Computed values

Calculations on CaAuBi2 intermetallic (P4/nmm) with r²SCAN+SOC yield a conventional cell volume (8 atoms) of 216.5 Å³.
Calculations on LuH2Br (R-3m) with r²SCAN+D3(BJ) yield a cell volume (hexagonal axes, Z = 6) of 347.7 Å³ and a volume per atom of 14.49 Å³.
Calculations on Na5AuSb2 (P63/mmc) with r2SCAN meta-GGA yield a unit cell volume of 465.8 Å³, a number of formula units Z of 2 and a volume per atom of 29.11 Å³.
With r2SCAN meta-GGA, we obtain for OsAsTe (Fdd2) a unit cell volume (48 atoms) of 966.7 Å³.
With optPBE-vdW, we obtain for HfAuAl intermetallic (P63/mmc) a unit cell volume of 109.9 Å³ and a number of atoms in the cell of 6.
Calculations on aluminum indium gallium antimonide (AlIn3Ga2Sb6) (P1) with r2SCAN meta-GGA yield a cell volume (12 atoms) of 384.1 Å³.
Calculations on barium tin oxide (Ba3SnO5) (I4/mcm) with HSE06 hybrid DFT yield a unit cell volume (Z = 4) of 664.6 Å³ and a volume per atom of 18.46 Å³.
With r2SCAN meta-GGA, we obtain for Sr2ScCrAsO3 (P4/nmm) a conventional cell volume of 266.7 Å³, a number of atoms in the cell of 16 and a volume per atom of 16.67 Å³.